Computed values

hexagonal Mg3Ga4Ge2 (magnesium gallium germanide) in P-62m was studied in DFT-r2SCAN, where its 4s-projected electron count per Ga site in the occupied bands equals 1.2, its occupied Ga 4s band centre relative to EF equals -6.45 eV, its 4p-projected electron count per Ga site in the occupied bands equals 2.3, its occupied Ga 4p band centre relative to EF equals -4.34 eV, its 4s-projected electron count per Ge site in the occupied bands equals 1.5 and its occupied Ge 4s band centre relative to EF equals -8.82 eV.